| Compound | Space group | Method | Largest sphere-integrated spin magnetic moment [μ_B] |
|---|---|---|---|
| Y8InAl2 | Immm, No. 71 | DFT (r2SCAN) | 0.40 |